Computed values

O6Pd3Sr [No. 65], temperature: 300, mass of: Sr, mass: 300.0; Boltzmann equation in r2SCAN, with Sr's mass set to 300; mean relative phonon linewidth at 300 K (BTE, r2SCAN, one element's mass changed) 0.56 %; relative coherence contribution to the lattice thermal conductivity at 300 K (BTE, r2SCAN, one element's mass changed) 0.48 %; Γ_4ph/Γ_total of heat-carrying phonons at 300 K (r2SCAN, BTE, mass of one element changed) 8.5 %; Λ50 at 300 K (phonon BTE, r2SCAN, mass of one element changed) 116.5 nm
SeSiY2 [No. 141], temperature: 300, grain: 20, mass of: Si, mass: 79.0; Boltzmann equation in r2SCAN, with Si's mass set to 79; mean relative phonon linewidth at 300 K (BTE, r2SCAN, one element's mass changed) 0.34 %; relative coherence contribution to the lattice thermal conductivity at 300 K (BTE, r2SCAN, one element's mass changed) 1.76 %; Γ_4ph/Γ_total of heat-carrying phonons at 300 K (r2SCAN, BTE, mass of one element changed) 15.4 %; Λ50 at 300 K (phonon BTE, r2SCAN, mass of one element changed) 50.8 nm
AsGe2Hg2P3 [No. 5], temperature: 300, mass of: Hg, mass: 112.4; Boltzmann equation in r2SCAN, with Hg's mass set to 112.4; mean relative phonon linewidth at 300 K (BTE, r2SCAN, one element's mass changed) 1.78 %; relative coherence contribution to the lattice thermal conductivity at 300 K (BTE, r2SCAN, one element's mass changed) 2.36 %; Γ_4ph/Γ_total of heat-carrying phonons at 300 K (r2SCAN, BTE, mass of one element changed) 19.8 %; Λ50 at 300 K (phonon BTE, r2SCAN, mass of one element changed) 77.1 nm